Crystal; Method; Remark; Frequency of the q = 0 transverse optical mode [cm^-1]
trippkeite copper(II) metaarsenite; HSEsol; the highest polar mode's; 788